PET-OMat-S+D3(BJ) (machine-learned potential) predicts that Sb₂Se₂Te in R-3m, rhombohedral has a unit cell volume (hexagonal axes, Z = 3) of 422.9 Å³.
MS0 predicts that MgGeO3 in R32 has a unit cell volume (hexagonal axes) of 287.9 Å³ and a number of atoms in the cell of 30.
r2SCAN+rVV10 predicts that the Cs-K-Pt compound CsKPt in P6₃/mmc, hexagonal has a unit cell volume of 193.6 Å³, a number of atoms in the cell of 6 and a volume per atom of 32.27 Å³.
MACE-MPA-0 (machine-learned potential) gives CsRb3Mg4Bi4 in I4mm a unit cell volume of 903.9 Å³, a number of formula units Z of 2 and a volume per atom of 37.66 Å³.
SevenNet-0 (machine-learned potential) gives Mg₃Zn₂O₅ (magnesium zinc oxide) in R-3m, rhombohedral a unit cell volume (hexagonal axes) of 296.0 Å³ and a number of atoms in the cell of 30.
r2SCAN+rVV10 gives MgCdSe2 in I-42d a unit cell volume (16 atoms) of 434.6 Å³.
DFT (r2SCAN) gives Hf₂GaSb₃ (hafnium gallium antimonide) in P-4m2, tetragonal a unit cell volume of 132.8 Å³ and a number of formula units Z of 1.
r2SCAN+rVV10 predicts that Sn6TeSe2S3 in C2/m has a unit cell volume of 642.2 Å³ and a number of formula units Z of 2.
DFT (r2SCAN) gives the Ti-Cu-W-Ru compound Ti₂Cu₂WRu₃ in P4mm, tetragonal a unit cell volume of 111.3 Å³ and a number of formula units Z of 1.
DFT (r2SCAN) predicts that La₈IrAu₂C (lanthanum iridium gold carbide) in P-1, triclinic has a unit cell volume (12 atoms) of 367.6 Å³.
hybrid DFT (HSE06) gives Ba₂YO₂(AsO₄) in Amm2, orthorhombic a unit cell volume (Z = 2) of 309.0 Å³ and a volume per atom of 15.45 Å³.
PET-OMat-S (machine-learned potential) gives TaNbN2 in P-6 a unit cell volume of 140.3 Å³ and a number of atoms in the cell of 12.
DFT (r2SCAN) predicts that Ta₃SnSi (tantalum tin silicide) in Cmmm, orthorhombic has a unit cell volume (20 atoms) of 352.0 Å³ and a volume per atom of 17.60 Å³.
DFT (LDA) predicts that GaAl₆P₇ (gallium aluminum phosphide) in R3m, rhombohedral has a unit cell volume (hexagonal axes, Z = 3) of 838.5 Å³.
HSE06+D3 gives Zn4GaSbTe4 in R3m a unit cell volume (hexagonal axes, 30 atoms) of 829.2 Å³.
PET-OMat-S (machine-learned potential) predicts that VCrIr10 in Imm2 has a unit cell volume (Z = 2) of 339.6 Å³.